Simulation summary

Q: What does DFT (r2SCAN) give for a-Si31Mg8.7O39.2N21.1 (remark: a learned potential made the glass)?
A: The static dielectric constant is 7.34.

Task: estimate the DFT (r2SCAN) result for a-Hf-Ta-O (cation ratio Hf:Ta = 86:14) (remark: a learned potential made the glass).
Answer: static dielectric constant 19.644

Task: estimate the DFT (r2SCAN) result for amorphous silicon zinc zirconium oxide (Si0.64Zn0.23Zr0.13O1.77) (remark: a learned potential made the glass).
Answer: static dielectric constant 6.546

Task: estimate the DFT (r2SCAN) result for a-(Si0.76Zr0.24)O2 (remark: a learned potential made the glass).
Answer: static dielectric constant 6.119